With r²SCAN, we obtain for Sc₃AlO₆ [#148] an elongation ratio of the Wulff shape of 1, a flatness of the Wulff construction of 1.006 and a formation energy of a 5 nm nanoparticle of -3.584 eV/atom.